Computed values

Formula, Symmetry, Case, Functional, Remark, E_surf [J/m²], measured
(011) Ni7PtSi8 surface, P-1, spin-unpolarized, r2SCAN+rVV10, -, 2.10, -
(010) TiCoNi4Al4 surface, Cm, 8.1 Å thin film, HSE, doubtful: it includes the strain energy of another functional's geometry, 1.83, -
In4AlSbAs4, I-4, (120) surface, r²SCAN, -, 0.58, -
CsSnH3, R3m, (10-10) surface, r2SCAN+rVV10, -, 0.14, -
Sr3Ga2As4, C2/c, "(110) surface, ending in half a plane of Sr over As", r2SCAN+rVV10, -, 0.80, -
(111) monoclinic ZrO2 surface, P21/c, -, r2SCAN+rVV10, -, 1.57, "ZrO2 (monoclinic, P21/c): mean surface energy 3.4 J/m² (surface enthalpy, anhydrous surface, averaged over facets, calorimetry on nanoparticles)"
(10-10) Ba6NiPd surface, P-31c, "terminated by half a plane of Ba4Ni2, with Ba4Pd beneath", r²SCAN, -, 0.42, -
(100) Cu2Se surface, P43212, -, r2SCAN+rVV10, perhaps lowered by a distortion, 0.42, -
(110) SrLaMgTaO6 surface, P21, -, r²SCAN, may be polar, 1.47, -
Ba3Pd2Zn4, C2/m, "(110) surface, 8.3 Å film", GGA-PBEsol, -, 0.75, -
(10-10) Ti5CuBi3 surface, P63/mcm, -, r²SCAN, -, 0.96, -
(103) Ag2MgGeSe4 surface, I-4, -, r²SCAN, -, 0.46, -
(010) Sr2ZnNAs surface, P21/m, 6.0 Å thin film, PET-MAD-S 1.6 (machine-learned potential), -, 1.02, -
(211) Dy3ZrNi4B16 surface, I-4m2, spin-unpolarized, r²SCAN, -, 2.33, -
(11-23) LiBaAs surface, P-6m2, -, r²SCAN, -, 0.64, -
BaZrO3, I4/mcm, (112) surface, r²SCAN, -, 1.32, -
(201) FeCo2Si3 surface, P212121, -, r²SCAN, -, 2.09, -
(101) CaRuB surface, P4/nmm, 10.6 Å thin film, GGA-PBEsol, -, 1.31, -
(110) Ga-III surface, I4/mmm, 6.0 Å thin film, r2SCAN+rVV10, -, 0.76, Ga (Cmce): mean surface energy 0.767 J/m² (283 to 293 K)
(010) InSe3 surface, P1, -, r2SCAN+rVV10, -, 0.16, -
(100) rock-salt PbTe surface, -, "PbTe-terminated, with PbTe beneath", r2SCAN+rVV10, -, 0.35, -
Sr2As, I4/mmm, "(110) surface, ending in half a plane of Sr over SrAs", r2SCAN+rVV10, -, 0.44, -
(0001) CaBe3O4 surface, P-62c, -, r²SCAN, -, 1.00, -
AgCrF4, P21/c, "(100) surface, ending in half a plane of Ag over F", r2SCAN+U, -, 0.50, -